Computed values

According to r2SCAN, Y4AsBiSb2 [Cmmm, No. 65] (-2.4% equibiaxial strain in (001)) has an electronic DOS in a window of about ±0.2 eV centered on the Fermi energy of 0.119 states/eV per atom, an energy relative to the unstrained structure of 14.66 meV/atom and a mean biaxial stress (tension positive) of -3.465 GPa.

According to r2SCAN + spin-orbit coupling, Na3Mg2FeO6 [C2/m, No. 12] has a spin magnetization μ₀M of 0.28 T.

According to r2SCAN, InAl7As8 [F-43m, No. 216] has a r2SCAN-BTE phonon thermal conductivity at 300 K, maximised over all directions of 35.90 W/m-K.

At the r2SCAN+U level, BaMn(CO3)F2 [P63/m] (at 300 K) shows a single-grain lattice thermal conductivity κ_l (a axis, 100 nm grain) of 1.2 W/m-K, a b-axis lattice thermal conductivity of a single 100 nm grain of 1.2 W/m-K and a single-grain lattice thermal conductivity κ_l (c axis, 100 nm grain) of 1.3 W/m-K.

According to r2SCAN, SrAg2S2 [P-3m1, No. 164] has a convex hull distance ΔE_hull of 2 meV/atom, a cohesive energy (E_coh) of 3.75 eV atom⁻¹ and a mass density of 5.47 g/cm3.

According to HSE03, TiGe [Immm, No. 71] has a calculated electronic band gap of 0.00 eV.

At the r2SCAN+rVV10 level, In7GaP8 [F-43m] shows a mass density of 4.70 g/cm3, a formation energy ΔE_cp relative to the most competing phases of 14 meV/atom and a cohesive energy (E_coh) of 3.48 eV atom⁻¹.

At the HSE06 level, Nb2CoIrPb2 [P-4m2] shows an average volume per atom of 19.2 Å3/atom.